DFT results

## Zr3C2Te in P63/mmc
r²SCAN results
magnetic moment: 0.00 Bohr magnetons per atom

## GaSb/In0.625Al0.375As0.9375Sb0.0625 on GaSb(001)
HSE06 + SOC results
conduction band lineup (In0.625Al0.375As0.9375Sb0.0625 measured from GaSb): -0.459 eV
valence band lineup (GaSb measured from In0.625Al0.375As0.9375Sb0.0625): 0.611 eV
calculated bandgap of GaSb: 0.589 eV
calculated bandgap of In0.625Al0.375As0.9375Sb0.0625: 0.742 eV

## IrRu in C2/m
PBEsol+DMFT results
largest long-lived d-shell local moment in the paramagnetic state: 0.111 μ_B
maximum instantaneous local moment of a d shell: 1.579 μ_B
quasiparticle mass enhancement 1/Z: 1.107

## CaY2Pd9 in P4/mmm
r²SCAN results
Ca 3d PDOS at EF (states/eV/Ca atom): 0.26
Y 4d PDOS at EF (states/eV/Y atom): 0.38
Pd 4d PDOS at EF (states/eV/Pd atom): 0.42

## CaTiTeO6 in P312, (0001) slab, alternative termination
r²SCAN results
remark: may be polar
surface energy σ: 2.11 J m⁻²

## MgHgZn2S4 in R3m
HSE06 results
calculated smallest valence-to-conduction band gap at the same k-point: 2.013 eV

## Hf2TiNi2Rh2As4 in Pm, 300 K
r²SCAN results
frequency at which the normalised accumulated lattice thermal conductivity reaches 50%: 47 1/cm
frequency at which the normalised accumulated lattice thermal conductivity reaches 90%: 88 1/cm

## ZnGeP2 in P-4m2
r²SCAN results
average ħω_LO: 46 meV

## Zr3Pd2PtIn3 in P-62m
r²SCAN results
plasma energy: 2.54 eV
root-mean-square Fermi velocity: 3.92 ×10⁵ m/s
product of resistivity and mean free path: 30.4 ×10⁻¹⁶ Ω m²
ħω_p,min: 0.67 eV
maximum plasma frequency: 4.29 eV
ρλ product along the best axis: 10.6 ×10⁻¹⁶ Ω m²

## AmB4O8 in C2/c
r²SCAN results
magnetic moment: 0.38 Bohr magnetons per atom

## Zn6TcO8 in Fm-3m
r²SCAN results
theoretical density: 6.53 g/cm^3
energy relative to the most stable decomposition products: 128 meV per atom
cohesive energy (E_coh): 4.04 eV per atom

## Hf3CrCo8 in R3m
r²SCAN results
average net Bader charge per Hf atom: 1.46 e
average net Bader charge per Cr atom: 0.49 e
average net Bader charge per Co atom: -0.61 e

## Sc4Se3S in Cmmm
r²SCAN results
total e–ph coupling constant: 0.56
share of the total EPC constant due to the three lowest-frequency phonon branches: 34 %
SC transition temperature (Tc): 1.9 K
anisotropic Tc: 2.2 K
Tc^McMillan: 2.1 K
critical temperature Tc estimated with the Allen–Dynes equation: 2.2 K

## CaNi5 in Imma
r²SCAN results
unscreened Drude plasma energy: 4.43 eV
minimum unscreened plasma energy over polarizations: 4.21 eV
energy of the lowest-lying plasmon: 8.01 eV
quasi-static Q_LSPR (−ε1/ε2) at 633 nm: 0.41
solar absorptance of an opaque sample: 36 %
daylight transmission at 10 nm thickness: 25 %

## MgBr2(0001) [P-3m1]/Ba5Nb4O15(0001) [P-3m1] heterostructure
r2SCAN+rVV10 with HSE06 band edges results
valence band lineup (MgBr2 measured from Ba5Nb4O15): -1.79 eV
conduction band lineup (MgBr2 measured from Ba5Nb4O15): -0.435 eV

## GdPSe2S2 in P-1
r2SCAN+rVV10 results
enthalpy of formation: -1.09 eV per atom

## Lu3Pt in Pnma
r²SCAN results
μ0M: 0.028 T
spin polarization at the Fermi level: 9 %

## NixZn1−xTiO3 (x = 0.5) in R-3, chemically disordered alloy
r2SCAN+U results
enthalpy of formation: -2.57 eV per atom

## Ba6Os2N6O in R-3, neutral Os monovacancy (V_Os), 30 atoms/cell
r²SCAN results
avg. 1NN radial relaxation around the defect (+ outward, − inward): 0.657 angstrom
largest host-atom relaxation distance: 0.675 angstrom

## hexagonal WO3 in P6/mmm, (10-10) surface, ending in half a plane of WO over 2 O, from the bulk band edges
r²SCAN results
CBM depth below vacuum: 7.36 eV
experiment: WO3 (P21/c): surface electron affinity = 6.4 eV

## Zr2NbPd9 in P4/mmm
r²SCAN results
minimum niobium–palladium bond distance d_min: 2.80 angstrom
shortest Pd–Pd distance: 2.80 angstrom
minimum zirconium–palladium bond distance d_min: 2.82 angstrom

## Al2O3(0001) (corundum structure) with a Sn(100) overlayer
r2SCAN+rVV10 with HSE06 band edges results
n-type SBH: 4.75 eV

## Ta2Te3 in C2/m, at 600 K
r2SCAN+rVV10 results
remark: metallic, and in good metals electrons carry most of the heat; by r2SCAN, their part is 3.4 W/(m K) at 300 K; the lattice part leaves out scattering by electrons, so may be too high
κph: 2.4 W/mK
κL (isotopically pure): 2.4 W/mK
phonon thermal conductivity for a grain size of 100 nm: 1.7 W/mK
lattice heat diffusivity: 1.6 mm²/s
volumetric heat capacity at constant volume: 1.55 MJ/(m³ K)
heat-capacity-weighted anharmonic linewidth-to-frequency ratio in percent: 2.1

## Sc3Ag4 in I4/mmm, (001) slab, top layer Sc, then Ag, Ag, Sc and Ag
r²SCAN results
Δz of surface Sc (positive away from the slab center): -0.09 angstrom